Computed values

With PBEsol+DMFT, we obtain for PdPt$_{7}$Ge$_{2}$ in Cm, monoclinic a Sommerfeld coefficient γ of 12.93 mJ/(mol K²).

Calculations on C15 TiCr$_{2}$ (-2.4% uniaxial strain along [111]) with PBEsol+DMFT yield a Sommerfeld coefficient γ of 4.407 mJ/(mol K²).

Calculations on HfNbCSi in P-3m1 with PBEsol+DMFT yield a Sommerfeld coefficient γ of 3.616 mJ/(mol K²).

With PBEsol+DMFT, we obtain for PtPd$_{3}$Ni$_{4}$ in I4/mmm, tetragonal a Sommerfeld coefficient γ of 87.20 mJ/(mol K²).